Computed values

trigonal AgCuGe2 (P-3m1); PBE; DOS near E_F (about ±0.2 eV) 0.354 states/eV per atom; mean Fermi velocity ⟨v_F⟩ 9.171 10⁵ m/s
scheelite-type BaWO4 (I41/a); r2SCANh; calculated E_g^dir 6.22 eV; ρ 6.36 g cm⁻³; formation energy ΔE_cp relative to the most competing phases -92 meV/atom [measured: density 6.35 g/cm³ (tetragonal)]
osbornite (NTi); PBEsol; a-axis lattice constant 4.204 Å; ρ 5.532 g cm⁻³; mean distance to the closest neighbouring atom 2.102 Å; average nearest-neighbor distance around Ti (CN = 6) 2.102 Å [measured: a = 4.241 Å (NaCl type, 298 K, 50.0 at.% N), density 5.4 g/cm³ (face-centred cubic, 298 K)]
orthorhombic Cs3GaO6W (Cmc21); HSE06; calculated energy gap 4.90 eV
tetragonal NRuW (P4/nmm), on the lattice of TaRuN; revTPSS; DOS near E_F (about ±0.2 eV) 0.794 states/eV per atom
monoclinic Bi2O11Ti4 (C2/c); HSE06, of the electrons alone, at long wavelengths; refractive index 2.319; double refraction 0.106
monoclinic AsHK2O4 (P21); r²SCAN; calculated energy gap 4.57 eV
HfTiSe2TeS (P3m1), 1 + 1 superlattice; PBE+D3(BJ); atomic volume 23.1 Å³/atom
monoclinic Gd5KS6 (C2/m); r²SCAN; maximum local magnetic moment 7.03 μB; J_s 0.30 T; magnitude of the spin polarisation of the Fermi-level density of states 7 %; energy gain of the FM state over the most stable alternative spin configuration -32 meV per magnetic atom
CdI2-type O2Pt, 2D sheet, 2 layers; r2SCAN+D3(BJ); cleavage energy 0.49 J/m^2
tetragonal HfO6Sr2Ti (I4/m); MACE-MPA-0 (machine-learned potential); wavenumber of the lowest-lying optical phonon at the Brillouin zone centre (negative if imaginary) -39.59 1/cm
hexagonal F2Pb (P63/mmc); r2SCANh; ΔE_f -2.45 eV atom⁻¹ [measured: F2Pb (orthorhombic, Pnma): formation enthalpy -664 kJ/mol]
CaAg2Cl4 (Cmmm); r2SCAN+rVV10; ρ 3.96 g cm⁻³; formation energy ΔE_cp relative to the most competing phases 29 meV/atom; crystal binding energy relative to isolated atoms 3.53 eV atom⁻¹
rhombohedral MnRb2S6 (R-3); r²SCAN; net spin moment 0.00 μB/atom
zinc-blende MgSe; PBEsol; ρ 3.280 g cm⁻³; mean distance to the closest neighbouring atom 2.570 Å; a-axis lattice constant 5.936 Å; min. NN distance for Mg 2.570 Å [measured: MgSe (phase not stated): density 4.268 g/cm³]
orthorhombic B2Li7 (Pmmn); r²SCAN; atomic volume 16.3 Å³/atom
orthorhombic BaCo2O5Sr (Pmmm); r2SCAN+U; maximum local magnetic moment 2.78 μB; J_s 0.00 T
tetragonal Cu2O2Yb (I41/amd); r²SCAN; atomic volume 13.0 Å³/atom
half-Heusler NiSbY, +3% uniaxial strain along [001], other dimensions held; PBEsol; calculated smallest direct gap 1.146 eV
trigonal AgAsCl (P-3m1); r2SCAN+rVV10; incompressibility 30 GPa
Sc2O3 (R-3c), -2% uniaxial strain along [1-100]; PET-OMat-S (machine-learned potential); wavenumber of the lowest-lying optical phonon at the Brillouin zone centre (negative if imaginary) 190.6 1/cm
Hf2In3C (P-3m1); r2SCAN+rVV10; ρ 10.10 g cm⁻³; formation energy ΔE_cp relative to the most competing phases 35 meV/atom; crystal binding energy relative to isolated atoms 5.36 eV atom⁻¹; DOS at the Fermi level 0.24 per eV per atom
orthorhombic Ge2LiPd (Pbam); r²SCAN; atomic volume 16.0 Å³/atom
monoclinic AuBiF6 (C2/c); r²SCAN; net spin moment 0.00 μB/atom